Simulation summary

## BN (F-43m), +2.4% biaxial strain in the (110) plane, other dimensions held
HSE06+BSE results
refractive index at 589 nm with excitons: 2.262
measured: unstrained BN (zincblende, F-43m): refractive index = 2.117 (nominally at 540-590 nm)

## monoclinic YLuGe$_2$O$_7$ (C2, #5)
HSE06+BSE results
refractive index at 589 nm with excitons: 1.916

## InAl3N4 (Pm), on the lattice of GaAl3N4
HSE06+BSE results
refractive index at 589 nm with excitons: 2.247

## monoclinic YScIn$_2$N$_4$ (C2/m, #12), +1.2% biaxial strain in the (001) plane
HSE06+BSE results
refractive index at 589 nm with excitons: 3.085

## orthorhombic AlGaN$_2$ (Pmc2$_1$, #26)
G0W0+BSE results
refractive index at 589 nm with excitons: 2.205

## CdClI (P21/m), +3.6% uniaxial strain along [001]
HSE06+BSE results
refractive index at 589 nm with excitons: 2.248

## cubic LiSrIrH$_6$ (F$\bar{4}$3m, #216)
HSE06+BSE results
refractive index at 589 nm with excitons: 2.168